Cd1 Cr4 Cu1 Se8 (F-43m, no. 216) / DFT-r2SCAN / energy above hull (E_hull) 18 meV per atom / cohesive energy of the solid 3.55 eV atom⁻¹ / DOS(EF) 0.34 per eV per atom / unrenormalised electronic heat capacity coefficient 11.2 mJ/(mol K²) / calculated density 5.66 g/cm^3
AgAl7 (P-1) / DFT-r2SCAN / energy above hull (E_hull) 40 meV per atom / cohesive energy of the solid 3.47 eV atom⁻¹ / DOS(EF) 0.36 per eV per atom / unrenormalised electronic heat capacity coefficient 6.80 mJ/(mol K²) / calculated density 3.81 g/cm^3
Al3 B4 Dy1 O12 (R32, no. 155) / DFT-r2SCAN / S_vib at 50 K 10 J/(mol K) / S_vib at 100 K 42 J/(mol K) / S_vib at 200 K 138 J/(mol K) / S_vib at 298 K 236 J/(mol K) / S_vib at 600 K 484 J/(mol K) / S_vib at 1000 K 710 J/(mol K)
chalcopyrite MgSnAs2 / DFT-PBEsol / directionally averaged linear coefficient of thermal expansion (CTE) at 300 K 3.248 ppm/°C / Grüneisen coefficient at a temperature of 300 K 0.355 / Cp (300 K) 93.44 J/(mol K) / entropy at 298.15 K 143.36 J/(mol K)
Bi2 Mg1 O6 Sn1 (P21/c, no. 14) / r2SCAN, harmonic / r2SCAN ratio of the top to the bottom of the first phonon gap (1 if gapless) 1.05 / r2SCAN ZPE 55.0 meV per atom / vib. entropy (298 K, r2SCAN) 241 J/(mol K)
Pd3 Sn1 Sr3 (Cmcm, no. 63) / DFT-r2SCAN / energy above hull (E_hull) 47 meV per atom / cohesive energy of the solid 3.68 eV atom⁻¹ / DOS(EF) 0.50 per eV per atom / unrenormalised electronic heat capacity coefficient 8.26 mJ/(mol K²) / calculated density 6.31 g/cm^3 / formation energy E_f calculated with spin–orbit coupling (SOC) -0.685 eV atom⁻¹
Ni1 Pt1 Ti1 Zn1 (I-4m2, no. 119) / PBEsol+DMFT / Sommerfeld coefficient γ 4.352 mJ/(mol K²)
Ag1 Ti4 Zn5 (P4/mmm, no. 123) / DFT-r2SCAN / energy above hull (E_hull) 25 meV per atom / cohesive energy of the solid 3.12 eV atom⁻¹ / DOS(EF) 0.43 per eV per atom / unrenormalised electronic heat capacity coefficient 10.0 mJ/(mol K²) / calculated density 6.75 g/cm^3
Ba2ZnBiP (P21/m) / r2SCAN+rVV10 / S_vib at 50 K 44.5 J/(mol K) / S_vib at 100 K 102.0 J/(mol K) / S_vib at 200 K 176.5 J/(mol K) / S_vib at 298 K 223.5 J/(mol K) / S_vib at 600 K 309.0 J/(mol K) / S_vib at 1000 K 372.5 J/(mol K)
S1 Se1 Si1 (P21/c, no. 14) / r2SCAN+rVV10 / S_vib at 50 K 12.0 J/(mol K) / S_vib at 100 K 30.6 J/(mol K) / S_vib at 200 K 61.8 J/(mol K) / S_vib at 298 K 85.2 J/(mol K) / S_vib at 600 K 132.9 J/(mol K) / S_vib at 1000 K 170.1 J/(mol K)
Ba1 F7 P1 (P-1, no. 2) / DFT-r2SCAN / S_vib at 50 K 30.6 J/(mol K) / S_vib at 100 K 77.4 J/(mol K) / S_vib at 200 K 152.1 J/(mol K) / S_vib at 298 K 213.3 J/(mol K) / S_vib at 600 K 345.6 J/(mol K) / S_vib at 1000 K 453.6 J/(mol K)
CaMgGa (Pmmn) / DFT-r2SCAN / energy above hull (E_hull) 0.0 meV per atom / cohesive energy of the solid 2.61 eV atom⁻¹ / DOS(EF) 0.41 per eV per atom / unrenormalised electronic heat capacity coefficient 2.88 mJ/(mol K²) / calculated density 3.02 g/cm^3
VP (Pnma) / DFT-r2SCAN / energy above hull (E_hull) 39 meV per atom / cohesive energy of the solid 4.91 eV atom⁻¹ / DOS(EF) 0.36 per eV per atom / unrenormalised electronic heat capacity coefficient 1.70 mJ/(mol K²) / calculated density 5.02 g/cm^3 [expt.: VP (P63/mmc): density = 4.993 g/cm³ (X-ray)]
Ag1 Mg4 Pd2 Rh1 (R-3m, no. 166) / PBEsol+DMFT / Sommerfeld coefficient γ 8.232 mJ/(mol K²)
Co9 Ni3 Sc1 Sn9 Zr8 (P31m, no. 157), double counting: fixed, bands: r2scan, kelvin: 600 / r2SCAN+DMFT at 600 K with a fixed double counting / smaller of the magnetic-ion shares of the valence and conduction band edge states in DMFT, taken as 0 when no gap exists or a wide band sets it 0.00 % / electronic heat capacity coefficient by DMFT 153 mJ/(mol K²)
Ga3 S6 Sc1 (P-31c, no. 163) / first-order quasi-harmonic phonons in HSE06 (with r2SCAN's k-mesh correction) / αL (directional avg., 300 K, HSE06) 11.5 ppm/°C / HSE06 average coefficient of linear thermal expansion between 300 and 1000 K 12.3 ppm/°C / mode-averaged Gruneisen parameter ⟨γ⟩ from HSE06 at T = 300 K 0.37 / HSE06-calculated thermal pressure slope αV·KT at 300 K 0.46 MPa/K / Reuss bulk modulus BR at 300 K (HSE06) 13.1 GPa / Cp(300 K) from HSE06 223 J/(mol K)
Ba5 F36 Ge1 K6 Li5 Rb1 Zn6 (Cm, no. 8) / r2SCAN, harmonic / r2SCAN ratio of the top to the bottom of the first phonon gap (1 if gapless) 1.03 / r2SCAN ZPE 40.1 meV per atom / vib. entropy (298 K, r2SCAN) 1758 J/(mol K)
C1 Fe2 (I4/mcm, no. 140), 12 GPa / PBEsol+DMFT / Sommerfeld coefficient γ 29.205 mJ/(mol K²)
As2 La1 Ni2 Zn1 (P-3m1, no. 164) / PBEsol+DMFT / Sommerfeld coefficient γ 9.162 mJ/(mol K²)
Al9 Fe2 (P21/c, no. 14) / DFT-r2SCAN / energy above hull (E_hull) 35 meV per atom / cohesive energy of the solid 3.92 eV atom⁻¹ / DOS(EF) 0.31 per eV per atom / unrenormalised electronic heat capacity coefficient 7.9 mJ/(mol K²) / calculated density 3.57 g/cm^3
ordered MgSe0.5S0.5 (P-4m2, no. 115) / r2SCAN, harmonic / r2SCAN ratio of the top to the bottom of the first phonon gap (1 if gapless) 1.16 / r2SCAN ZPE 40.8 meV per atom / vib. entropy (298 K, r2SCAN) 57.2 J/(mol K)
As1 La2 O2 P1 Pd2 (P4mm, no. 99) / PBEsol+DMFT / Sommerfeld coefficient γ 6.080 mJ/(mol K²)
Cs2 F6 K1 Mo1 (Fm-3m, no. 225) / r2SCAN+U / constant-volume heat capacity at 50 K 94 J/(mol K) / constant-volume heat capacity at 100 K 154 J/(mol K) / constant-volume heat capacity at 200 K 205 J/(mol K) / constant-volume heat capacity at 298 K 225 J/(mol K) / constant-volume heat capacity at 600 K 243 J/(mol K) / constant-volume heat capacity at 1000 K 247 J/(mol K)
Y5ScMg6 (Cmmm) / DFT-r2SCAN / energy above hull (E_hull) 7 meV per atom / cohesive energy of the solid 3.00 eV atom⁻¹ / DOS(EF) 1.05 per eV per atom / unrenormalised electronic heat capacity coefficient 29.6 mJ/(mol K²) / calculated density 3.25 g/cm^3